Calculated properties

alpha-alumina, lanthanum substituting for aluminum (La$_{\mathrm{Al}}$) by DFT-HSE06 (remark: shallow levels aren't counted) → highest stable charge 2 e, lowest stable charge 0 e